{"formula": "PtSiO3", "sg": "C2/m, No. 12", "xc": "rVV10", "cell volume [Å³]": 248.8, "number of atoms in the cell": 20}